First-principles data

InAsSe [#156], neutral missing Se atom / r2SCAN meta-GGA / change of the net moment by a vacancy: 0.00 μB
La5Ge6 [#65], Ge diffusing interstitially, path: the easiest / r2SCAN on a learned potential's paths / migration barrier: 0.21 eV
CsAlH4 [#216] / r2SCAN meta-GGA / volume: 21.3 Å³ per atom
Ca2Cd2As3 [#12] / r2SCAN shifted to the HSE06 gap / refractive index at 589 nm (along b): 3.72 / refractive index at 589 nm (at 4° from a): 3.83 / refractive index at 589 nm (nearly perpendicular to the ab plane): 4.27
YbOs2P2 [P21/m] / r2SCAN meta-GGA (remark: the magnetic order is undecided) / net moment: 0.03 μB per atom
Hf2Mn3Si [#194] / r2SCAN + SOC / spin magnetisation: 0.19 T
LiAuAl [P63/mmc] / r2SCAN meta-GGA / energy of formation: -0.55 eV per atom
LuZrF7 [#4] / r2SCAN + SOC / valence spin splitting: 0.00 meV / conduction spin splitting: 3 meV
Si19As4 [#156] / r2SCANh / energy of formation: -0.01 eV per atom
Sr2BiH [#129] / r2SCAN shifted to the HSE06 gap + SOC / computed onset above band gap: 0.43 eV / onset of direct absorption at 10 per μm: 2.14 eV / direct absorption at 589 nm: 8.8 per μm / efficiency of an ideal solar cell 0.5 μm thick by direct absorption: 17.7 %
K2AlInO4 [#10] / r2SCAN meta-GGA / mean electron mass: 0.36 electron masses
Sc5Au4Zn [#123] / r2SCAN meta-GGA / reflectance (450 nm): 32 % / reflectance (550 nm): 34 % / reflectance (633 nm): 46 % / reflectance (650 nm): 48 %
Sr2CoReO6 [R-3] / r2SCAN+U / colour CIELAB (L*): 52 / colour CIELAB (a*): 5 / colour CIELAB (b*): 10 / colour CIELAB (C*): 11
CrLi8 [I4/mmm] / MACE-MPA-0 (machine-learned potential) (remark: doubtful: it relaxed to a cell whose proportions differ from the given one's by over 8%) / elastic constant C11: 42.54 GPa / elastic constant C12: -2.56 GPa / elastic constant C13: 13.35 GPa / elastic constant C33: 22.74 GPa / elastic constant C44: 11.84 GPa
Sr4AsPBr2 [#10], temp. 300 K / r2SCAN+rVV10 / lattice thermal conductivity: 2.0 W/(m K) / isotopically pure lattice thermal conductivity: 2.0 W/(m K) / lattice thermal conductivity in 100 nm grains: 1.6 W/(m K) / lattice thermal diffusivity: 1.6 mm²/s / isochoric heat capacity: 1.25 MJ/(m³ K) / heat capacity weighted anharmonic linewidth percent of frequency: 1.9
IrPd2Al3 [P4/mmm] / r2SCAN meta-GGA / electrons per atom (filled shells, Ir 5d): 8.2 / band centre from the Fermi level (filled shells, Ir 5d): -3.85 eV / electrons per atom (filled shells, Pd 4d): 9.4 / band centre from the Fermi level (filled shells, Pd 4d): -4.20 eV / electrons per atom (filled shells, Al 3p): 2.2 / band centre from the Fermi level (filled shells, Al 3p): -4.77 eV
KCrV2O7 [#13] / r2SCAN+U / computed least direct gap slope with log volume: 0.93 eV / log moment slope with log volume: 0.09 / hydrostatic bulk modulus: 59.4 GPa
Y2Ag2TeSSe2 [#8] / r2SCAN+SOC / computed band gap: 1.12 eV
Mg2SiAl2 [#10] / HSE06 hybrid DFT / bulk modulus: 65 GPa
NiSn [#12] / r2SCAN meta-GGA / energy of formation: -0.19 eV per atom [expt.: NiSn (phase not stated): formation enthalpy -62.7 kJ/mol (298 K)]
TaCoNiPt [#47] / r2SCAN meta-GGA / net moment: 0.00 μB per atom
monoclinic Ga2O3, Mg at the Ga position neighboring S at the O position / HSE06 hybrid DFT / net spin moment (charge +3): 0 μB / net spin moment (charge +1): 0 μB / net spin moment (charge -1): 0 μB
MgCaSe2 [R3m] / DFT (PBEsol) (remark: doubtful) / lattice thermal conductivity along the c axis at 300 K: 2.490 W/(m K)
ZrP [#225] / r2SCAN meta-GGA / interband ε2 (3 eV): 12 / interband ε2 (5 eV): 9.4